Calculated properties

Compound  Space group  Case  Theory  Result
tetragonal Ba2TeSe2  I4/mmm, tetragonal  electrons  r2SCAN+SOC  Seebeck coefficient (1e+18 cm⁻³ doping, 300 K) -478 μV/K; Seebeck coefficient (1e+19 cm⁻³ doping, 300 K) -285 μV/K; Seebeck coefficient (1e+20 cm⁻³ doping, 300 K) -126 μV/K; Seebeck coefficient (1e+21 cm⁻³ doping, 300 K) -37 μV/K
Ag2Ga2STe3  P3m1  on the lattice of In2Ga2STe3  HSE06+D3(BJ)  density of states within about 0.2 eV of the Fermi energy 0.403 states/eV per atom
trigonal K3BiOs2O9  P-3m1, trigonal  -  DFT-r2SCAN  asymmetry parameter η of the Bi EFG tensor 0.00
monoclinic Ba2Pt6GeSi  C2/m, monoclinic  -  DFT-r2SCAN  Ba 5d projected DOS at the Fermi level (states/eV per Ba atom) 0.13; Pt 5d projected DOS at the Fermi level (states/eV per Pt atom) 0.18; Ge 4s projected DOS at the Fermi level (states/eV per Ge atom) 0.024; Ge 4p projected DOS at the Fermi level (states/eV per Ge atom) 0.32; Si 3p projected DOS at the Fermi level (states/eV per Si atom) 0.27
trigonal CaMg5Sb4  P-3m1, trigonal  -  r2SCAN+rVV10  average vibrational frequency of the calcium atoms 149 1/cm; average vibrational frequency of the magnesium atoms 203 1/cm; average vibrational frequency of the antimony atoms 103 1/cm
Y2ScSi2  P4/mbm  -  DFT-r2SCAN  real part of the relative permittivity at 633 nm 7.1; imaginary permittivity ε″ at 633 nm 16
Pd3SnO8  P2/m  -  DFT-r2SCAN  bulk modulus B 63 GPa
Zr6PtZn  Pm-3  -  DFT-HSE06  V/N 20.4 Å3/atom